## NiCu2In (space group F-43m)
DFT (PBEsol) results
ρ0λ averaged over transport directions: 7.123 10⁻¹⁶ Ω m²

## AlNbC2 (space group R-3m)
DFT (PBEsol) results
ρ0λ averaged over transport directions: 15.70 10⁻¹⁶ Ω m²
basal-plane ρλ: 14.98 10⁻¹⁶ Ω m²
ρλ along the c-axis: 17.34 10⁻¹⁶ Ω m²
isotropic Poisson ratio (VRH): 0.267
vL (polycrystal): 8.706 km s⁻¹
aggregate shear-wave velocity VS: 4.910 km s⁻¹

## Ru2CuAl (space group I-4m2)
DFT (PBEsol) results
ρ0λ averaged over transport directions: 8.774 10⁻¹⁶ Ω m²
basal-plane ρλ: 8.257 10⁻¹⁶ Ω m²
ρλ along the c-axis: 10.03 10⁻¹⁶ Ω m²
isotropic Poisson ratio (VRH): 0.360
vL (polycrystal): 5.876 km s⁻¹
aggregate shear-wave velocity VS: 2.749 km s⁻¹

## AlNbRu2 (space group P4/mmm)
DFT (PBEsol) results
ρ0λ averaged over transport directions: 19.87 10⁻¹⁶ Ω m²
basal-plane ρλ: 15.82 10⁻¹⁶ Ω m²
ρλ along the c-axis: 40.73 10⁻¹⁶ Ω m²
isotropic Poisson ratio (VRH): 0.289
vL (polycrystal): 6.519 km s⁻¹
aggregate shear-wave velocity VS: 3.552 km s⁻¹

## AuPd2In (space group P-3m1), on the lattice of AuAg2In
DFT (PBEsol) results
ρ0λ averaged over transport directions: 11.29 10⁻¹⁶ Ω m²
basal-plane ρλ: 9.779 10⁻¹⁶ Ω m²
ρλ along the c-axis: 16.31 10⁻¹⁶ Ω m²
isotropic Poisson ratio (VRH): 0.374
vL (polycrystal): 3.108 km s⁻¹
aggregate shear-wave velocity VS: 1.396 km s⁻¹

## NbCo2Al (space group P4/mmm)
DFT (PBEsol) results
ρ0λ averaged over transport directions: 8.151 10⁻¹⁶ Ω m²
basal-plane ρλ: 8.040 10⁻¹⁶ Ω m²
ρλ along the c-axis: 8.383 10⁻¹⁶ Ω m²
isotropic Poisson ratio (VRH): 0.295
vL (polycrystal): 6.577 km s⁻¹
aggregate shear-wave velocity VS: 3.545 km s⁻¹

## TiCoCuAl (space group P4mm)
DFT (PBEsol) results
ρ0λ averaged over transport directions: 11.05 10⁻¹⁶ Ω m²
basal-plane ρλ: 9.646 10⁻¹⁶ Ω m²
ρλ along the c-axis: 15.60 10⁻¹⁶ Ω m²
isotropic Poisson ratio (VRH): 0.307
vL (polycrystal): 6.294 km s⁻¹
aggregate shear-wave velocity VS: 3.324 km s⁻¹

## LiGa (space group Fd-3m)
DFT (PBEsol) results
ρ0λ averaged over transport directions: 40.51 10⁻¹⁶ Ω m²

## NbTa2 (space group P-3m1)
DFT (PBEsol) results
ρ0λ averaged over transport directions: 5.426 10⁻¹⁶ Ω m²
basal-plane ρλ: 5.535 10⁻¹⁶ Ω m²
ρλ along the c-axis: 5.219 10⁻¹⁶ Ω m²
isotropic Poisson ratio (VRH): 0.359
vL (polycrystal): 4.441 km s⁻¹
aggregate shear-wave velocity VS: 2.081 km s⁻¹